First-principles data

Crystal  Space group  Functional  Result
Zn₂Zr  P-62m  SevenNet-0 (machine-learned potential)  unit cell volume 156.7 Å³; number of atoms in the cell 9
Ir3Sn4  P-1  r²SCAN  unit cell volume 141.3 Å³; number of atoms in the cell 7; volume per atom 20.18 Å³
Sr₂TeSe  P4/mmm  PET-OMAD-S (machine-learned potential)  unit cell volume 132.3 Å³; number of atoms in the cell 4
NiMn₅  Amm2  r²SCAN  unit cell volume (12 atoms) 160.9 Å³
SnGe  F-43m  r²SCAN  unit cell volume (8 atoms) 230.3 Å³; volume per atom 28.79 Å³
InGa2PAs2  P3m1  GGA-PBE  unit cell volume 148.9 Å³; number of formula units Z 1
Ru2CoAl3  P4/mmm  r²SCAN-L  unit cell volume 76.60 Å³; number of atoms in the cell 6
Ni₂IrRuSi₈  P4/mmm  PET-OMat-S (machine-learned potential)  unit cell volume (Z = 1) 172.3 Å³
AgPd₂Mg₅  Pbam  r²SCAN  unit cell volume (16 atoms) 281.0 Å³
CdZn6Te7  R3m  GGA-PBEsol  unit cell volume (hexagonal axes, 42 atoms) 1208 Å³
cubic antiperovskite PbSr₃O  -  LDA  unit cell volume (5 atoms) 129.9 Å³
Sc3Al2GaN6  P3m1  r²SCAN+D3(BJ)  unit cell volume (12 atoms) 148.7 Å³